Simulation summary

[r2SCAN+U] Mn3Cr(PO4)4 (space group P-1), temperature: 300: share of the heat-carrying phonons' scattering that is by four-phonon collisions at 300 K by the Boltzmann equation in r2SCAN+U = 12.2 %, free path beyond which half of the heat is carried at 300 K by the Boltzmann equation in r2SCAN+U = 19.1 nm